Within scattering in proportion to the density of states in PBEsol with spin-orbit coupling, RbLiCd2Bi2 in P-3m1 (temperature: 300) is found to have an undoped Seebeck coefficient at 300 K (scattering rate proportional to the DOS) of -127 μV K⁻¹.